DFT results

According to r2SCAN+U, Al3VO6 (R-3) has a volume of the conventional unit cell (hexagonal axes) of 534.6 Å³, a number of atoms in the cell of 60 and a volume per atom of 8.910 Å³.

At the r2SCAN level, In$_4$PAsSb$_2$ (#5) shows a volume of the conventional unit cell of 494.1 Å³ and a number of formula units Z of 2.

At the LDA level, Au₂ZnGeS₄ (I4̄) shows a volume of the conventional unit cell of 325.6 Å³ and a number of formula units Z of 2.

At the r2SCAN+rVV10 level, Na8HgCd3Br16 (Pm) shows a volume of the conventional unit cell of 777.6 Å³ and a number of atoms in the cell of 28.

At the PBEsol level, Ca2SF2 (I4/mmm) shows a volume of the conventional unit cell of 161.2 Å³, a number of formula units Z of 2 and a volume per atom of 16.12 Å³.

According to rev-vdW-DF2, CuAgC$_8$P$_6$ (#8) has a volume of the conventional unit cell of 603.2 Å³ and a number of atoms in the cell of 32.

According to rMS-RPBEl, NaAgAl2S2Te2 (C2) has a volume of the conventional unit cell (Z = 2) of 442.8 Å³.

At the r2SCAN level, KNaO (#2) shows a volume of the conventional unit cell (18 atoms) of 329.6 Å³.

According to r2SCAN, Sr$_2$CAs$_2$ClBr (#8) has a volume of the conventional unit cell (Z = 2) of 415.9 Å³ and a volume per atom of 29.71 Å³.

At the LDA level, CuInTe2 (I-42d) shows a volume of the conventional unit cell of 454.5 Å³ and a number of formula units Z of 4.

According to HSE06, Nb5Mn (Cmmm) has a volume of the conventional unit cell of 199.6 Å³, a number of formula units Z of 2 and a volume per atom of 16.63 Å³.

According to r2SCAN+rVV10, LiMg$_3$IrPtGa$_2$ (#115) has a volume of the conventional unit cell (8 atoms) of 120.9 Å³.

At the PET-MAD-S 1.6 (machine-learned potential) level, Pb$_4$S$_3$Te (#12) shows a volume of the conventional unit cell of 459.3 Å³ and a number of formula units Z of 2.

According to r2SCAN, HfZr$_2$N$_4$ (#62) has a volume of the conventional unit cell (28 atoms) of 344.1 Å³ and a volume per atom of 12.29 Å³.

According to r2SCAN, CoNiBe$_2$ (#139) has a volume of the conventional unit cell of 136.5 Å³ and a number of atoms in the cell of 16.

At the HSE06 level, SrZnGa$_4$ (#191) shows a volume of the conventional unit cell (Z = 1) of 126.4 Å³.